PET-OMAD-S (machine-learned potential) gives rhombohedral Zn₆PAs₃ (space group No. 166) a unit cell volume (hexagonal axes) of 581.2 Å³, a number of formula units Z of 3 and a volume per atom of 19.37 Å³.
r²SCAN gives tetragonal HfPt₂ intermetallic (space group No. 139) a unit cell volume (6 atoms) of 103.0 Å³ and a volume per atom of 17.17 Å³.
r²SCAN predicts that orthorhombic Sr₂ThSe₄ (strontium thorium selenide) (space group No. 55) has a unit cell volume (Z = 2) of 440.0 Å³.
PBEsol predicts that trigonal MgCd₃STe₃ (space group No. 156) has a unit cell volume of 251.6 Å³, a number of formula units Z of 1 and a volume per atom of 31.44 Å³.
PBEsol gives GeSi3 (space group R3m) a unit cell volume (hexagonal axes, 12 atoms) of 252.1 Å³.
r2SCAN+rVV10 predicts that monoclinic W₂S₃O₃ (space group No. 12) has a unit cell volume of 326.3 Å³ and a number of atoms in the cell of 16.
SevenNet-0 (machine-learned potential) predicts that orthorhombic CuZnO₂ (copper zinc oxide) (space group No. 46) has a unit cell volume (Z = 8) of 386.4 Å³.
r²SCAN gives orthorhombic Y₂ScAlN₄ (yttrium scandium aluminum nitride) (space group No. 65) a unit cell volume of 202.4 Å³, a number of formula units Z of 2 and a volume per atom of 12.65 Å³.